DFT results

| Crystal | Symmetry | Method | Highest mode slope [cm-1/GPa] | Highest mode Gruneisen parameter | Least Gruneisen parameter of modes from 50 cm-1 | Bulk modulus [GPa] |
|---|---|---|---|---|---|---|
| orthorhombic BaYCuSe3 | Cmcm, orthorhombic | r²SCAN+rVV10 | 4.7 | 1.18 | 0.8 | 53 |
| NiAs-type IrSn | - | DFT (r2SCAN) | 2.7 | 2.66 | 1.9 | 170 |